Li<sub>2</sub>Mg<sub>2</sub>IrAuIn<sub>2</sub> [P-4m2]; r2SCAN meta-GGA; Drude plasma frequency: 6.24 eV; square root of the mean-square Fermi velocity: 8.78 ×10⁵ m/s; ρλ: 11.6 ×10⁻¹⁶ Ω m²; minimum plasma frequency: 5.80 eV; plasma frequency along the direction where it is highest: 6.44 eV; figure of merit ρλ along the optimal transport axis: 10.8 ×10⁻¹⁶ Ω m²
amorphous Ge29Se66S5; r2SCAN+rVV10 (remark: a learned potential made the glass); material density: 4.036 g/cc; E: 14.513 GPa; mean coordination number: 2.583; mean nearest-neighbour bond distance: 2.366 Å; formation energy E<sub>f</sub>: -0.179 eV atom⁻¹
Ti<sub>3</sub>O<sub>3</sub>N<sub>2</sub> [Cm], substitutional Gd on the Ti site (Gd<sub>Ti</sub>), Wyckoff position 2a (0.07, 0, 0.7); r2SCAN with HSE06 band edges (remark: 4f levels left out); (3+/-) CTL below the CBM: 1.72 eV
HfTiC<sub>2</sub> [R-3m]; r2SCAN meta-GGA; net magnetization: 0.00 μ_B/atom
Li<sub>5</sub>TaO<sub>5</sub> [C2/c]; r2SCAN meta-GGA; K<sub>0</sub>: 82 GPa
cubic aluminum arsenide, As vacancy (V<sub>As</sub>); HSE06 hybrid DFT; (3+/+) CTL above the VBM: 0.33 eV; (3+/+) CTL below the CBM: 1.76 eV; (+/-) CTL above the VBM: 1.29 eV; (+/-) CTL below the CBM: 0.80 eV
Sc3Cu2Zn [P-3m1]; r2SCAN meta-GGA; Im ε<sub>inter</sub> at ħω = 0.5 eV: 55; Im ε<sub>inter</sub> at ħω = 0.75 eV: 19; Im ε<sub>inter</sub> at ħω = 1 eV: 9.6; Im ε<sub>inter</sub> at ħω = 1.25 eV: 11; Im ε<sub>inter</sub> at ħω = 1.5 eV: 9.5; Im ε<sub>inter</sub> at ħω = 2 eV: 9.0
huanghoite (BaCe(CO<sub>3</sub>)<sub>2</sub>F); r2SCAN+U; saturation magnetisation μ_0M_s: 0.082 T
C6H3ClF3NO [P21/c]; HSE06 hybrid DFT; calculated E<sub>g</sub>: 4.05 eV
TlUTe<sub>2</sub>Br [P2<sub>1</sub>/m]; r2SCAN+rVV10; n-type DOS effective mass: 4.4 m_e; 300 K effective density of conduction-band states N<sub>C</sub>: 2.3e+20 per cm³; separation between the lowest conduction band and the next one of the same spin: 0.10 eV; separation between E<sub>c</sub>↑ and E<sub>c</sub>↓: 1.06 eV; hole effective mass: 1.0 m_e; density of states effective mass of holes: 1.5 m_e
YAgZn2 [Cmcm]; r2SCAN meta-GGA; Y 4d PDOS at E<sub>F</sub> (states/eV/Y atom): 1.41; Ag 4d PDOS at E<sub>F</sub> (states/eV/Ag atom): 0.053; Zn 3d PDOS at E<sub>F</sub> (states/eV/Zn atom): 0.012
Fr2PtPo2 [Immm]; r2SCAN+rVV10; effective electron mass in the a direction: 0.33 m_e; electron effective mass along b: 0.41 m_e; electron effective mass along [001]: 1.5 m_e
ZnSiAsP [Cc], CB electrons; HSE06+SOC; thermoelectric power at 300 K and a carrier density of 1e+18 cm⁻³: -413 uV/K; thermoelectric power at 300 K and a carrier density of 1e+19 cm⁻³: -233 uV/K; thermoelectric power at 300 K and a carrier density of 1e+20 cm⁻³: -116 uV/K; thermoelectric power at 300 K and a carrier density of 1e+21 cm⁻³: -33 uV/K
YCrTiO<sub>5</sub> [Pbam]; HSE06 hybrid DFT; maximum absolute local magnetic moment on Cr (atomic-sphere integration): 2.39 μB
La<sub>4</sub>MnOS<sub>6</sub> [P6<sub>3</sub>mc]; r2SCAN meta-GGA; K<sub>0</sub>: 73 GPa
NaLa<sub>2</sub>OsO<sub>6</sub> [P2<sub>1</sub>/c]; HSE06 hybrid DFT; calculated E<sub>g</sub>: 2.58 eV
SiSn [Cm], at 1.5 GPa; r2SCAN meta-GGA; distance from Sn to its farthest first-shell neighbor: 2.801 Å; relative change in volume ΔV/V<sub>0</sub>: -2.242 %
Sc<sub>4</sub>N<sub>2</sub>S<sub>3</sub> [C2/m], absolute temperature 600 K; r2SCAN meta-GGA; third- to second-order force ratio F<sub>3</sub>/F<sub>2</sub> in percent at classical thermal displacements: 21; 4ph percentage of the scattering rate of heat-carrying modes: 16; tunnelling contribution as a percentage of thermal conductivity: 7
Nd<sub>4</sub>Si<sub>2</sub>O<sub>7</sub>Se<sub>3</sub> [I4<sub>1</sub>/amd], absolute temperature 600 K; r2SCAN meta-GGA; 50% thermal conductivity accumulation frequency at 100 nm grain size: 54 1/cm; 90% thermal conductivity accumulation frequency at 100 nm grain size: 256 1/cm
Ca2PdIn [R3m]; r2SCAN+rVV10; ΔH<sub>f</sub>: -0.48 eV atom⁻¹
Ca<sub>4</sub>Ir<sub>7</sub>Sb<sub>6</sub> [Im-3m]; PBEsol+SOC; electron–phonon mass-enhancement parameter λ: 0.39; Σλ_ν/λ for the three lowest phonon branches (ν = 1–3): 7 %; SC transition temperature (Tc): 0.19 K; superconducting critical temperature T<sub>c</sub> (anisotropic calculation): 0.22 K; McMillan T<sub>c</sub>: 0.21 K; Allen-Dynes superconducting critical temperature: 0.21 K
OsK$_2$RbO$_4$(100) surface [I-4m2], 15.8 Å thin film; WC; net magnetization: 0.12 μ_B/atom
CaLu<sub>3</sub> [P-6m2]; PET-OMAD-S (machine-learned potential); V/N: 29.3 Å³ per atom
Sc4MoSi3 [I4/mcm]; r2SCAN meta-GGA; V/N: 17.8 Å³ per atom